{"formula": "Ta2Nb8O7", "sg": "P4/mmm", "xc": "Meep, on r2SCAN", "dense-line contrast of the mask [%]": 93.8, "reticle-induced offset in best focus between two pitches [nm]": 8.4}
{"formula": "rhombohedral AgCl6Li2Tl", "sg": "R3, no. 146", "xc": "r2SCAN shifted to the HSE06 gap", "calculated absorption onset relative to the band gap [eV]": 0.20, "photon energy hν at the 10 per micron onset of direct absorption [eV]": 2.78, "direct optical absorption coefficient α at λ = 589 nm [per μm]": 0.00, "ideal solar cell efficiency for a 0.5 μm thick absorber with direct absorption only [%]": 12.9}
{"formula": "triclinic C18H22CuN4O8S2", "sg": "P-1, no. 2", "xc": "r2SCAN+rVV10", "E_hull [meV/atom]": 191, "cohesive energy (E_coh) [eV atom⁻¹]": 4.77, "density [g/cm3]": 1.88}
{"formula": "orthorhombic B2FeNi3", "sg": "Fmm2, no. 42", "xc": "DFT-r2SCAN", "spontaneous magnetization [T]": 0.68, "spin polarization P at the Fermi energy [%]": -48}
{"formula": "monoclinic S4Tl2UY", "sg": "P2/m, no. 10", "xc": "r2SCAN+rVV10", "E_hull [meV/atom]": 33, "cohesive energy (E_coh) [eV atom⁻¹]": 4.95, "density [g/cm3]": 6.79, "formation energy E_f calculated with spin–orbit coupling (SOC) [eV atom⁻¹]": -1.476}
{"formula": "tetragonal Nb2TaV", "sg": "P4/mmm, no. 123", "xc": "DFT-r2SCAN", "reflectance at a wavelength of 450 nm [%]": 53, "reflectance at a wavelength of 550 nm [%]": 58, "reflectance at a wavelength of 633 nm [%]": 58, "reflectance at a wavelength of 650 nm [%]": 58}
{"formula": "(Br3)(AsF6)", "sg": "P-1", "xc": "r2SCAN+rVV10 shifted to the HSE06 gap", "photon energy hν at the 1 per micron onset of direct absorption [eV]": 3.17, "calculated absorption onset relative to the band gap [eV]": 0.11, "photon energy hν at the 10 per micron onset of direct absorption [eV]": 3.82, "direct optical absorption coefficient α at λ = 589 nm [per μm]": 0.00, "ideal solar cell efficiency for a 0.5 μm thick absorber with direct absorption only [%]": 2.5}
{"formula": "triclinic ordered MgAs0.5P3.5", "sg": "P1, no. 1", "case": "(001) biaxial strain, ε = +2%", "xc": "DFT-r2SCAN", "lowest zone-center optical phonon frequency (negative if imaginary) [cm^-1]": 94.85}
{"formula": "K2(OH)Br", "sg": "P21/m", "case": "(012) surface, ending in KHBr over O, from the bulk band edges", "xc": "DFT-HSE06", "surface electron affinity χ [eV]": 0.95}
{"formula": "tetragonal Ge3MgPd4Sr2", "sg": "P-4m2, no. 115", "xc": "DFT-r2SCAN", "remark": "metallic, and in good metals electrons carry most of the heat", "bulk/shear modulus ratio": 3.26, "longitudinal sound velocity [km s⁻¹]": 4.18, "shear-wave speed cs [km s⁻¹]": 1.95, "Debye velocity [km s⁻¹]": 2.20, "Debye temperature θD [K]": 241, "minimum phonon thermal conductivity [W/m-K]": 0.61}
{"formula": "monoclinic In2S3Te2", "sg": "C2/m, no. 12", "xc": "rev-vdW-DF2", "remark": "doubtful: the gap is so narrow that the bands may be inverted", "electron effective mass [m₀]": 0.12}
{"formula": "Rh5Ge3", "sg": "Pbam", "xc": "DFT-r2SCAN", "remark": "has imaginary modes; without LO-TO splitting", "maximum zone-center phonon frequency (no LO-TO splitting) [cm^-1]": 289}
{"formula": "orthorhombic AuGe4La2Ni", "sg": "Amm2, no. 38", "xc": "DFT-PBEsol", "formation energy from the elements [eV atom⁻¹]": -0.77}
{"formula": "P-4m2 InGaP2(112) [zincblende (110)] on I-42d ZnSiAs2(110), fit 3", "xc": "DFT-HSE06", "remark": "not checked against measurements", "valence band lineup (InGaP2 measured from ZnSiAs2) [eV]": -0.23, "conduction band lineup (InGaP2 measured from ZnSiAs2) [eV]": -0.13}
{"formula": "tetragonal In3MnPt12", "sg": "P4/mmm, no. 123", "xc": "DFT-r2SCAN", "bare plasma frequency ωpl [eV]": 3.96, "root-mean-square Fermi velocity [×10⁵ m/s]": 3.27, "product of resistivity and mean free path [×10⁻¹⁶ Ω m²]": 11.5, "ħω_p,min [eV]": 3.25, "largest principal plasma frequency [eV]": 4.27, "ρ × λ (best axis) [×10⁻¹⁶ Ω m²]": 10.1}
{"formula": "rhombohedral Ba2Cu3", "sg": "R-3m, no. 166", "xc": "DFT-r2SCAN", "Bader volume averaged over Ba sites [Å^3]": 30.1, "Bader volume averaged over Cu sites [Å^3]": 27.8}